Cu$_3$IrCa$_2$ (#166) / r2SCAN meta-GGA / states at Fermi level with spin-orbit coupling 0.34 per eV per atom / cohesive energy with spin-orbit coupling 3.97 eV/atom
W9CoAl3C3 (P63/mmc) / r2SCAN meta-GGA / states at Fermi level with spin-orbit coupling 0.44 per eV per atom / cohesive energy with spin-orbit coupling 6.75 eV/atom